With r2SCAN+U, we obtain for Ba$_{4}$Co$_{6}$F$_{19}$ (#5) a mean on-site force constant Φ$_{ii}$ of Ba of 102 N/m, a mean on-site force constant Φ$_{ii}$ of Co of 191 N/m and a mean on-site force constant Φ$_{ii}$ of F of 88 N/m.

Calculations on MnVF$_{4}$ (#65) with r2SCAN+U yield a mean on-site force constant Φ$_{ii}$ of Mn of 165 N/m, a mean on-site force constant Φ$_{ii}$ of V of 244 N/m and a mean on-site force constant Φ$_{ii}$ of F of 107 N/m.

Calculations on BaSeO4 (I41/a) with r²SCAN yield a mean on-site force constant Φ$_{ii}$ of Ba of 89 N/m, a mean on-site force constant Φ$_{ii}$ of Se of 951 N/m and a mean on-site force constant Φ$_{ii}$ of O of 253 N/m.

With r²SCAN, we obtain for Ag2AlBSe4 (I-4) a mean on-site force constant Φ$_{ii}$ of Ag of 47 N/m, a mean on-site force constant Φ$_{ii}$ of Al of 166 N/m, a mean on-site force constant Φ$_{ii}$ of B of 177 N/m and a mean on-site force constant Φ$_{ii}$ of Se of 155 N/m.

Calculations on LaVGe$_{3}$ (#194) with r²SCAN yield a mean on-site force constant Φ$_{ii}$ of La of 109 N/m, a mean on-site force constant Φ$_{ii}$ of V of 150 N/m and a mean on-site force constant Φ$_{ii}$ of Ge of 130 N/m.

Calculations on strontium trisulfide (SrS$_{3}$) (#113) with r²SCAN yield a mean on-site force constant Φ$_{ii}$ of Sr of 53 N/m and a mean on-site force constant Φ$_{ii}$ of S of 133 N/m.

Calculations on ordered Sr$_{0.5}$Ca$_{0.5}$P (#189) with r2SCAN+rVV10 yield a mean on-site force constant Φ$_{ii}$ of Sr of 90 N/m, a mean on-site force constant Φ$_{ii}$ of Ca of 85 N/m and a mean on-site force constant Φ$_{ii}$ of P of 114 N/m.

With r2SCAN+rVV10, we obtain for KSmSe$_{2}$ (#166) a mean on-site force constant Φ$_{ii}$ of K of 37 N/m, a mean on-site force constant Φ$_{ii}$ of Sm of 116 N/m and a mean on-site force constant Φ$_{ii}$ of Se of 85 N/m.

Calculations on La4O4S3 (Amm2) with r²SCAN yield a mean on-site force constant Φ$_{ii}$ of La of 191 N/m, a mean on-site force constant Φ$_{ii}$ of O of 134 N/m and a mean on-site force constant Φ$_{ii}$ of S of 94 N/m.

With r²SCAN, we obtain for Ba$_{2}$Ag$_{2}$SeSF$_{2}$ (#99) a mean on-site force constant Φ$_{ii}$ of Ag of 34 N/m, a mean on-site force constant Φ$_{ii}$ of Ba of 93 N/m, a mean on-site force constant Φ$_{ii}$ of Se of 78 N/m, a mean on-site force constant Φ$_{ii}$ of S of 68 N/m and a mean on-site force constant Φ$_{ii}$ of F of 60 N/m.

With r²SCAN, we obtain for delta-dinickel silicide a mean on-site force constant Φ$_{ii}$ of Ni of 160 N/m and a mean on-site force constant Φ$_{ii}$ of Si of 184 N/m.

With r2SCAN+rVV10, we obtain for BaCa$_{2}$Se$_{3}$ (#164) a mean on-site force constant Φ$_{ii}$ of Ba of 83 N/m, a mean on-site force constant Φ$_{ii}$ of Ca of 71 N/m and a mean on-site force constant Φ$_{ii}$ of Se of 75 N/m.

With r²SCAN, we obtain for Rb(HF)(H2PO4) (Pna2_1, no. 33) a mean on-site force constant Φ$_{ii}$ of Rb of 34 N/m, a mean on-site force constant Φ$_{ii}$ of H of 173 N/m, a mean on-site force constant Φ$_{ii}$ of P of 1061 N/m, a mean on-site force constant Φ$_{ii}$ of O of 403 N/m and a mean on-site force constant Φ$_{ii}$ of F of 189 N/m.

With r²SCAN, we obtain for LaRu2Si2 (I4/mmm) a mean on-site force constant Φ$_{ii}$ of La of 94 N/m, a mean on-site force constant Φ$_{ii}$ of Ru of 250 N/m and a mean on-site force constant Φ$_{ii}$ of Si of 192 N/m.

Calculations on SrCaMgP2 (Cmc21) with r2SCAN+rVV10 yield a mean on-site force constant Φ$_{ii}$ of Sr of 69 N/m, a mean on-site force constant Φ$_{ii}$ of Ca of 91 N/m, a mean on-site force constant Φ$_{ii}$ of Mg of 104 N/m and a mean on-site force constant Φ$_{ii}$ of P of 105 N/m.

Calculations on CoCrO4 (Cmcm) with r2SCAN+U yield a mean on-site force constant Φ$_{ii}$ of Co of 158 N/m, a mean on-site force constant Φ$_{ii}$ of Cr of 951 N/m and a mean on-site force constant Φ$_{ii}$ of O of 264 N/m.